First-principles data

formula & space group & case & functional & remark & result & measured \\
\hline
LaCu3Ti4O12 & Im-3 & - & r2SCAN+U & - & lightness in the CIE L*a*b* color space 53; a* -1; CIELAB yellow-blue coordinate b* -6; CIELAB chroma C* 6 & - \\
alpha-Mg$_{2}$V$_{2}$O$_{7}$ & - & Pm atom occupying a Mg lattice site ($\mathrm{Pm_{Mg}}$), crystallographic site 4e at (0.31, 0.11, 0.18), synthesis conditions most favoring the defect & r2SCAN with HSE06 band edges & further charges may be stable & formation energy (E$_{F}$ = E$_{g}$/2) 1.12 eV & - \\
Pt2Mo-type MoNi$_{2}$ & Immm, orthorhombic & - & r2SCAN meta-GGA & - & Fermi-level density of states 0.69 per eV per atom & - \\
ordered Sn$_{0.25}$Ge$_{0.75}$O$_{2}$ & Immm, orthorhombic & Ge vacancy ($\mathrm{V_{Ge}}$), site multiplicity 2, Wyckoff letter b, coordinates 0, 0.5, 0.5 & r2SCAN with HSE06 band edges & further charges may be stable & transition level ε(3-/4-) measured from the VBM 2.37 eV; transition level ε(3-/4-) measured down from the CBM 0.91 eV & - \\
ZrNbSn & I4/mmm, tetragonal & (110) in-plane biaxial strain of +3%, no out-of-plane cell relaxation & MACE-MPA-0 (machine-learned potential) & without LO-TO splitting & ω$_{max}$(Γ) 196 cm-1 & - \\
GaS$_{2}$ & P$\bar{1}$, triclinic & sheet, thickness 1 layer & r2SCAN+D3(BJ) & - & cleaving energy 0.28 J/m² & - \\
MgCu4Sn & F-43m & - & HSE06 with spin–orbit coupling & - & Seebeck coefficient α at 300 K without doping 6 μV K⁻¹; Seebeck coefficient α at 600 K without doping 11 μV K⁻¹; Seebeck coefficient α at 900 K without doping 17 μV K⁻¹ & - \\
α-Hg3S2Cl2 & I213 & - & r2SCAN+rVV10 & - & theoretical minimum direct band gap 2.43 eV; theoretical energy gap including spin-orbit interaction 2.39 eV & optical gap 3.2 eV, band gap 2.56 eV (indirect) \\
Bi$_{3}$MnNb$_{12}$O$_{36}$ & P1, triclinic & - & r2SCAN meta-GGA & the magnetic order is undecided & highest magnetic moment on any atom 3.26 Bohr magnetons; magnetization 0.07 T; energy of the lowest non-ferromagnetic order relative to the ferromagnetic state 0.0 meV per magnetic atom & - \\
ZrTa$_{3}$Si$_{4}$Te$_{4}$ & I4mm, tetragonal & - & HSE06+D3(BJ) & - & theoretical band gap E$_{g}$ 0.00 eV & - \\
Ba$_{3}$ScTe$_{5}$ & P6$_{3}$/mcm, hexagonal & - & r2SCAN with spin–orbit coupling & The undoped crystal's own electrons and holes change the coefficient by 10 μV/K or more up to 10²⁰ per cm³ at 300 K, up to 10²¹ at 600 K and up to 10²¹ at 900 K, and the second set's often at heavier doping and lower temperature too. Those values, of which some even have their sign reversed, hang on the overlap, and on giving electrons and holes the same relaxation time. r2SCAN can close a real gap. HSE06 gives these bands no gap & intrinsic σ/τ along the a axis at 300 K 0.55 ×10¹⁸ per Ω m s; intrinsic σ/τ along the a axis at 600 K 0.38 ×10¹⁸ per Ω m s; intrinsic σ/τ along the a axis at 900 K 0.32 ×10¹⁸ per Ω m s; intrinsic σ/τ along c at 300 K 410 ×10¹⁸ per Ω m s; intrinsic σ/τ along c at 600 K 420 ×10¹⁸ per Ω m s; intrinsic σ/τ along c at 900 K 410 ×10¹⁸ per Ω m s & - \\
2H-MoS$_{2}$ & P6$_{3}$/mmc, hexagonal & F atom occupying a S lattice site paired with a W atom occupying a Mo lattice site ($\mathrm{F_{S}}$–$\mathrm{W_{Mo}}$) & r2SCAN meta-GGA & - & energy of the lowest-lying structure found with net charge +1 and pair distance 3.98 Å, referenced to the closest pair -0.07 eV; energy of the lowest-lying structure found with net charge +1 and pair distance 4.61 Å, referenced to the closest pair -0.06 eV; energy of the lowest-lying structure found with net charge +1 and pair distance 5.08 Å, referenced to the closest pair -0.05 eV & - \\
cubic GaAs(100)/cubic AlAs(100) interface, coincidence cell 2 & - & - & r2SCAN+rVV10 with HSE06 band edges & this method missed its lab check & conduction band lineup (film measured from the substrate) -0.06 eV & the interface of GaAs with AlAs: conduction band offset 0.29 eV (AlAs's edge is the higher, 300 K) \\
ZrCuZn3 & P21/m & - & r2SCAN meta-GGA & - & zirconium electric field gradient (V$_{zz}$) -2.35 ×10²¹ V/m²; η$_{Q}$(Zr) 0.91; magnitude of the Zr quadrupole coupling constant 10.0 MHz; highest-frequency Zr NQR line 2.68 MHz; copper electric field gradient (V$_{zz}$) 1.99 ×10²¹ V/m²; η$_{Q}$(Cu) 0.04 & - \\
Ca(H2PO4)2·H2O & P-1 & - & HSE06 hybrid DFT & - & theoretical band gap E$_{g}$ 7.54 eV & - \\
Ca3Ni4Sn2 & C2/m & - & r2SCAN meta-GGA & - & electronic density of states N(E$_{F}$) with SO coupling 0.57 per eV per atom & - \\